Calculated properties

- orthorhombic SmPdGa in Pnma: r2SCAN r2SCAN superconducting gap anisotropy on the Fermi surface 25 %, ξ$_{clean}$ (r²SCAN) 227 nm, intrinsic London penetration depth calculated with r²SCAN 73 nm, r2SCAN product λ⟨ω²⟩ of EPC constant and mean square phonon frequency 78 meV², logarithmic average phonon frequency ω$_{log}$ 8.8 meV